DFT results

LaPdHgGa2 [F222] by r²SCAN+SOC -> unit cell volume 417.5 Å³, number of atoms in the cell 20
Ag3Sn [Pm-3m] by r2SCAN -> unit cell volume 75.33 Å³, number of atoms in the cell 4
Bi2Se3 [C2/m] by SevenNet-0+D3(BJ) (machine-learned potential) -> unit cell volume (Z = 4) 542.2 Å³
CaCd2ZnO4 [P1] by PBE -> unit cell volume (Z = 2) 255.5 Å³
SnO [Cmc21] by LDA (remark: doubtful: it relaxed to a cell whose proportions differ from the given one's by over 8%) -> unit cell volume 257.4 Å³, number of formula units Z 8, volume per atom 16.09 Å³
zincblende titanium carbide [F-43m] by PBEsol -> unit cell volume (Z = 4) 102.9 Å³
RbCuF3 [C2221] by r2SCAN -> unit cell volume 598.8 Å³, number of atoms in the cell 40
Zr2W2C3 [R-3m] by HISS -> unit cell volume (hexagonal axes) 260.5 Å³, number of atoms in the cell 21
HgGeTe [P3m1] by HSE06+D3 -> unit cell volume (Z = 1) 77.61 Å³, volume per atom 25.87 Å³
SnSiGe2 [Pmm2] by PBEsol -> unit cell volume (4 atoms) 78.95 Å³, volume per atom 19.74 Å³
Mg4WO5 [R-3m] by r²SCAN+U -> unit cell volume (hexagonal axes) 283.2 Å³, number of formula units Z 3, volume per atom 9.440 Å³
Nb2B [P-3m1] by PBEsol -> unit cell volume (3 atoms) 43.01 Å³